DFT results

## MnFe3Sn4 in R3
DFT-PBEsol results
unit-cell volume (hexagonal axes, Z = 3): 378.4 Å³

## β-Ag2HgI4
r²SCAN+rVV10 results
unit cell volume (14 atoms): 508.6 Å³

## LiCaBi in Pnma
DFT-r2SCAN results
cell volume (Z = 4): 312.2 Å³

## ordered Na0.5Li0.5Cl in R-3m
PBE+D3(BJ) results
unit cell volume (hexagonal axes, 12 atoms): 227.5 Å³

## MgAl2Se4 in R-3m
rev-vdW-DF2 results
volume of the unit cell (hexagonal axes): 510.8 Å³
number of formula units Z: 3

## Sc2YS in R-3m
DFT-r2SCAN results
unit-cell volume (hexagonal axes, 12 atoms): 288.2 Å³

## Ca5Sb2Te2 in Cmce
r²SCAN+rVV10 results
cell volume (36 atoms): 1118 Å³

## CsKAgSb in P2_1/m
r²SCAN+rVV10 results
unit-cell volume: 294.3 Å³
number of atoms in the cell: 8

## MoCo5RhGa in Pmmm
DFT-r2SCAN results
remark: doubtful
unit cell volume (8 atoms): 95.19 Å³

## BaPt2As in I-42d
optB88-vdW results
volume of the conventional unit cell (16 atoms): 449.3 Å³

## FeCoPt3Ni4 in Cm
EAM (force field) results
conventional cell volume: 214.7 Å³
number of atoms in the cell: 18
volume per atom: 11.93 Å³

## LaNi5Al2 in I4/mmm
DFT-PBEsol results
unit cell volume (16 atoms): 213.4 Å³

## Y2GaGe in Amm2
PET-MAD-S 1.6 (machine-learned potential) results
unit-cell volume: 186.9 Å³
number of formula units Z: 2

## Rh4Co6NiRu in P-1
PET-OMat-S (machine-learned potential) results
unit-cell volume: 148.0 Å³
number of formula units Z: 1

## MnTiSe3 in R3m
rev-vdW-DF2 results
remark: not the ground state
cell volume V (hexagonal axes, 15 atoms): 309.0 Å³

## NH4HPCl3 in P21
r²SCAN+D4 results
cell volume: 312.0 Å³
number of formula units Z: 2